Computed values

Ni5Ga2Sb in I4/mmm was studied in r²SCAN, where its unit-cell volume equals 196.6 Å³, its number of atoms in the cell equals 16 and its volume per atom equals 12.29 Å³.
Cu3AsS4 in Pmc21 was studied in r²SCAN, where its unit-cell volume (16 atoms) equals 291.8 Å³.
Within SOGGA, Ta2SnTe4 in Imm2 is found to have a unit-cell volume (Z = 2) of 377.2 Å³ and a volume per atom of 26.94 Å³.
Within r2SCAN+U, Na3Li3Cu4CoF21 in P1 is found to have a unit-cell volume of 403.5 Å³, a number of formula units Z of 1 and a volume per atom of 12.61 Å³.
Co3Ga7 in Im-3m was studied in r²SCAN, where its unit-cell volume (40 atoms) equals 587.2 Å³.
YScSe2 in R3m was studied in PET-OMat-S (machine-learned potential), where its unit-cell volume (hexagonal axes, Z = 3) equals 269.5 Å³.
Within r2SCAN+rVV10, C4H6CdO6 in P-1 is found to have a unit-cell volume of 327.8 Å³ and a number of formula units Z of 2.
Zn3WO6 in Pna21 was studied in r²SCAN, where its unit-cell volume (40 atoms) equals 443.2 Å³ and its volume per atom equals 11.08 Å³.
LiLuC in P4/nmm was studied in r²SCAN, where its unit-cell volume (6 atoms) equals 76.38 Å³.
Within revPBE+D3, monoclinic Al2Mo3O12 (remark: D3 may have made this false) is found to have a unit-cell volume of 1994 Å³ and a number of atoms in the cell of 136.
Within PBE+D3(BJ), LiHP2O6 in R32 is found to have a unit-cell volume (hexagonal axes) of 203.2 Å³ and a number of atoms in the cell of 30.
Na2CdSiSe4 in I-4 was studied in rev-vdW-DF2, where its unit-cell volume equals 449.7 Å³ and its number of atoms in the cell equals 16.
Pb2HgO2Cl2 in C2/m was studied in PET-MAD-S 1.6 (machine-learned potential), where its unit-cell volume equals 312.5 Å³, its number of atoms in the cell equals 14 and its volume per atom equals 22.32 Å³.
Au3InSn3 in R-3 was studied in r²SCAN, where its unit-cell volume (hexagonal axes, 42 atoms) equals 1050 Å³ and its volume per atom equals 25.01 Å³.
Pd5AuAl3 in P63/mcm was studied in r²SCAN, where its unit-cell volume (Z = 2) equals 266.0 Å³ and its volume per atom equals 14.78 Å³.
ScNi2P2 in P-3m1 was studied in r2SCAN+rVV10, where its unit-cell volume equals 71.06 Å³ and its number of formula units Z equals 1.
Within HSE06, Ni5AgCu4Bi2 in Cm is found to have a unit-cell volume of 331.4 Å³ and a number of atoms in the cell of 24.
Within r²SCAN, InNa3O2 in Pmmm is found to have a unit-cell volume (6 atoms) of 102.2 Å³.
SrAgScSe3 in Pnma was studied in r²SCAN, where its unit-cell volume equals 583.4 Å³ and its number of formula units Z equals 4.
ScInSb2Se6 in R3m was studied in LDA, where its unit-cell volume (hexagonal axes, Z = 3) equals 740.7 Å³.
CaCeEuYBi2Au2O12 in P1 was studied in PBEsol, where its unit-cell volume equals 283.8 Å³, its number of formula units Z equals 1 and its volume per atom equals 14.19 Å³.
Within r²SCAN, SrPdGa3 in Cmcm is found to have a unit-cell volume of 402.8 Å³ and a number of atoms in the cell of 20.
Mg5Zr4 in I4/mmm was studied in PBEsol, where its unit-cell volume (Z = 2) equals 399.4 Å³.
Mg6Ga5Al in Immm was studied in r²SCAN, where its unit-cell volume (Z = 2) equals 443.1 Å³.